{"compound": "LaMnNi2", "space_group": "R-3m, #166", "method": "DFT (r2SCAN)", "interband part of Im ε(ω) at a photon energy of 3 eV": 12, "interband part of Im ε(ω) at a photon energy of 5 eV": 6.4}
{"compound": "Ti3NbNi12", "space_group": "P4/mmm", "method": "DFT (r2SCAN)", "interband part of Im ε(ω) at a photon energy of 3 eV": 24, "interband part of Im ε(ω) at a photon energy of 5 eV": 7.0}
{"compound": "Mg3Ag2In3", "space_group": "R32, #155", "method": "DFT (r2SCAN)", "interband part of Im ε(ω) at a photon energy of 3 eV": 8.3, "interband part of Im ε(ω) at a photon energy of 5 eV": 1.7}
{"compound": "LaPdAgZn", "space_group": "R3m", "method": "DFT (r2SCAN)", "interband part of Im ε(ω) at a photon energy of 0.5 eV": 57, "interband part of Im ε(ω) at a photon energy of 0.75 eV": 40, "interband part of Im ε(ω) at a photon energy of 1 eV": 35, "interband part of Im ε(ω) at a photon energy of 1.25 eV": 22, "interband part of Im ε(ω) at a photon energy of 1.5 eV": 16, "interband part of Im ε(ω) at a photon energy of 2 eV": 10}